Task: estimate the r²SCAN+D4 result for AuCl (space group Ibam).
Answer: unit cell volume 403.0 Å³, number of atoms in the cell 16 and volume per atom 25.19 Å³